Q: What does r2SCAN give for Mg2FeIrO6 (P21/c, no. 14) (remark: another spin order may be lower)?
A: The total spin moment per formula unit is 3.0 μB.

Task: estimate the PW91 result for CdMnTe2 (P3m1, no. 156) (remark: not the ground state).
Answer: magnetic moment 5.0 μB/formula unit

Task: estimate the r2SCAN result for Sc5AsSe5 (C2/m, no. 12).
Answer: magnetic moment 0.00 μB per formula unit

Q: What does PBE+U give for Li7Co3Mn2O12 (C2/m)?
A: The total magnetic moment is 6.0 μB per formula unit.

Q: What does r2SCAN give for CrB2 (R-3m, no. 166) (remark: the magnetic order is undecided)?
A: The total magnetic moment per formula unit is 0.00 μB.

Q: What does r2SCAN give for AgNbO2(O2) (Pba2, no. 32)?
A: The net magnetic moment is 0.00 μB/formula unit.

Task: estimate the r2SCAN result for Ni2CuC2 (P-3m1, no. 164) (remark: the magnetic order is undecided).
Answer: magnetic moment per formula unit 0.00 μB

Q: What does PBEsol give for Ti5ON4 (I4/m, no. 87)?
A: The net moment per formula unit is 0.00 μB.

Q: What does r²SCANh give for Cu3AuTiTe4 (P-43m)?
A: The magnetic moment is 0.00 μB/formula unit.

Q: What does r²SCAN+rVV10 give for AgCuAl2Te4 (I-4)?
A: The magnetic moment is 0.00 μB per formula unit.

Q: What does r2SCAN give for MnCo3Al4 (P4/mmm, no. 123)?
A: The magnetic moment is 1.97 μB per formula unit.

Task: estimate the PBE result for laurite (RuS2).
Answer: net moment m per formula unit 0.00 μB

Q: What does r²SCAN+U give for CdFeSnO4 (Imma, no. 74)?
A: The magnetic moment is 0.00 μB per formula unit.

Task: estimate the r2SCAN result for Pd30Rh6Te23 (P1, no. 1).
Answer: magnetic moment 0.00 μB per formula unit

Q: What does r2SCAN give for Cs2P4O11 (C2, no. 5)?
A: The net magnetic moment is 0.00 μB per formula unit.

Task: estimate the r2SCAN result for MnNb4S8 (P63/mmc, no. 194).
Answer: total spin moment 3.73 μB per formula unit

Q: What does r2SCAN give for Nb3Fe3H (Fd-3m, no. 227)?
A: The magnetic moment per formula unit is 6.66 μB.

Task: estimate the r2SCAN result for Cs5KTi2O7 (P21, no. 4).
Answer: magnetic moment 0.00 μB/formula unit

Task: estimate the PBE+U result for Rb2KFeF6 (Fm-3m, no. 225).
Answer: total magnetic moment 5.0 μB per formula unit

Q: What does r2SCAN give for Ba4Zr3TeO12 (Im-3m, no. 229)?
A: The total spin moment is 0.00 μB/formula unit.

Q: What does PBEsol give for ReFe4Co4Ni (P4mm, no. 99) (remark: another spin order may be lower)?
A: The total spin moment is 17.17 μB/formula unit.

Task: estimate the r2SCAN result for NiPd4Cu (P-3m1, no. 164) (remark: the magnetic order is undecided).
Answer: total magnetic moment 0.00 μB/formula unit

Task: estimate the r2SCAN result for Zr4C3 (C2/m, no. 12).
Answer: magnetic moment 0.00 μB/formula unit

Task: estimate the r2SCAN result for Ag2BiNbO6 (R3).
Answer: total magnetic moment 0.00 μB/formula unit

Q: What does r2SCAN give for Ti5TaC6 (C2/m, no. 12)?
A: The total spin moment is 0.00 μB per formula unit.

Task: estimate the rev-vdW-DF2 result for Tl2HgO2 (Cmce, no. 64).
Answer: magnetic moment per formula unit 0.00 μB

Q: What does r²SCAN+rVV10 give for PbSn2S3 (I4/mmm, no. 139)?
A: The total spin moment is 0.00 μB per formula unit.

Q: What does r2SCAN give for CuSc2AsS2 (R3m, no. 160)?
A: The total magnetic moment is 0.00 μB per formula unit.

Task: estimate the PBE result for MoMnCo21B6 (F-43m).
Answer: magnetic moment 22.50 μB per formula unit

Task: estimate the r2SCAN result for VO2F (Pc).
Answer: total magnetic moment 0.00 μB per formula unit

Q: What does r2SCAN give for MgV4O10 (P-1, no. 2) (remark: the magnetic order is undecided)?
A: The magnetic moment is 2.00 μB per formula unit.

Q: What does PBE0 give for wurtzite BP (P63mc)?
A: The net moment m per formula unit is 0.00 μB.